{"formula": "Co₃PdSb₈", "sg": "P2/m, monoclinic", "xc": "r2SCAN", "unscreened plasma frequency [eV]": 3.41, "root mean square (RMS) electron velocity on the Fermi surface [×10⁵ m/s]": 6.04, "figure of merit ρ0λ [×10⁻¹⁶ Ω m²]": 26.0, "ωp,min [eV]": 2.36, "largest intraband plasma frequency [eV]": 4.61, "ρ0λ along the best axis [×10⁻¹⁶ Ω m²]": 14.4}
{"formula": "half-Heusler IrSbTi", "xc": "r2SCAN", "electronic part of the relative permittivity (εel)": 16.2, "lattice contribution to the static dielectric constant": 8.09, "optical refractive index": 4.03, "refractive index anisotropy (Δn)": 0.000, "R (below Eg)": 0.363, "electronic part of the polarisability (αel) [Å³ per formula unit]": 11.5}
{"formula": "barium indium tantalate", "sg": "Fm3̄m, cubic", "case": "V_Ba", "xc": "r2SCAN with HSE06 band edges", "remark": "further charges may be stable", "number of unpaired electrons in the +2 charge state": 0.00, "number of unpaired electrons in the -1 charge state": 1, "number of unpaired electrons in the -2 charge state": 0.00}
{"formula": "CdCsLuTe₃", "sg": "Cmcm, orthorhombic", "case": "at 300 K", "xc": "r2SCAN+rVV10", "median velocity of phonons carrying heat along the best-conducting direction [km s⁻¹]": 1.1, "τ_median of heat carriers along the axis of largest κ [ps]": 12}